DFT results

Ba8In2Ga in C2/m, gap: HSE06, wavelength: 193, period: 100, width: 30, height: 150 by PBEsol, with independent particles -> film's refractive index n at 193 nm 0.58, film's extinction coefficient k at 193 nm 1.13